First-principles data

compound & space group & case & measured & theory & remark & result \\
\hline
rhombohedral Ra4La2RuSbO12 & R-3m & - & - & r²SCAN & - & avg. Bader charge (Ra) 1.62 e; avg. Bader charge (La) 2.08 e; avg. Bader charge (Ru) 2.13 e; avg. Bader charge (Sb) 3.02 e; avg. Bader charge (O) -1.32 e \\
hexagonal MoO3 & P6_3/m & interstitial Li (Li_i) & - & r2SCAN with HSE06 band edges & further charges may be stable & E(+/0) - E_VBM 3.48 eV; E_CBM - E(+/0) 0.84 eV \\
triclinic MnInCr2O6 & P1 & - & - & HSE & - & calculated smallest direct band-gap energy E_g,dir 2.62 eV \\
monoclinic Sr3YPt8 & Cm & neutral vacant Sr site (VSr) (next to 12 Pt and 4 Sr), calculated in a cell of 36 atoms & - & r²SCAN & - & average outward displacement of the defect's nearest neighbors -0.043 Å; maximum displacement of a host atom from its unrelaxed position 0.470 Å \\
tetragonal TaNi9Ga2 & P4/mmm & - & - & r²SCAN & - & mean atomic volume 11.4 Å^3/atom \\
monoclinic La2Mg3Pd2Al & Cm & - & - & r²SCAN & - & number of 3p electrons per aluminum atom in filled states 2.5; aluminum 3p band centre (filled states only, Fermi level at zero) -2.16 eV \\
tetragonal MgLi2TiSe4 & I-4 & - & - & GGA-PBEsol & - & one-third of the trace of the high-frequency dielectric tensor 5.519; directionally averaged long-wavelength refractive index 2.349; Δn (n_e − n_o) 0.044 \\
SiC(110) [F-43m] covered by LaSF(001) & - & - & - & r2SCAN+rVV10 with HSE06 band edges & - & VBO (LaSF − SiC) -1.02 eV; CBO (LaSF − SiC) -0.89 eV \\
monoclinic Mn2O3 & C2/c & - & Mn2O3 (phase not stated): formation enthalpy = -957 kJ/mol (298 K) & r2SCAN+U & - & formation energy per atom -1.98 eV/atom \\
tetragonal La3HfPd12 & P4/mmm & - & - & r²SCAN & - & DOS at the Fermi level 0.21 per eV per atom \\
triclinic C17H14ClNO2 & P-1 & - & - & r2SCAN+rVV10 & - & hull distance 291 meV/atom; cohesive energy per atom 5.08 eV/atom; density ρ 1.47 g/cm³ \\
tetragonal ordered Mg0.5Zn0.5O & P-4m2 & +2% equibiaxial strain in (001) & - & r²SCAN & - & mean phonon thermal conductivity κ_ph at a temperature of 300 K 31.10 W m-1 K-1; lattice thermal conductivity perpendicular to the c axis at room temperature 35.32 W m-1 K-1; c-axis κ_lat at room temperature 22.65 W m-1 K-1; isotropic average of the lattice thermal conductivity tensor at room temperature in the absence of isotopic disorder 33.20 W m-1 K-1 \\
monoclinic AuAlBr5 & C2/c & - & - & r2SCAN+rVV10 & - & number of 5d electrons per gold atom in filled states 9.4; gold 5d band centre (filled states only, Fermi level at zero) -3.74 eV; number of 3p electrons per aluminum atom in filled states 1.5; number of 4p electrons per bromine atom in filled states 5.3; bromine 4p band centre (filled states only, Fermi level at zero) -2.67 eV \\
tetragonal Li2MgHgSb2 & P-4m2 & - & - & GGA-PBEsol & - & formation energy per atom -0.42 eV/atom \\
tetragonal TaMnPd2 & I4/mmm & - & - & PBEsol+DMFT & not the ground state & long-time d-shell moment in the paramagnet (maximum over sites) 2.789 μB; max. instantaneous d moment 3.133 μB \\
rhombohedral CdGa4Sb4Se & R3m & substitutional Mg on the Ga site (MgGa), on the 3a site, fractional coordinates 0, 0, 0.4 & - & HSE & - & E(0/-) - E_VBM 0.03 eV; E_CBM - E(0/-) 0.77 eV \\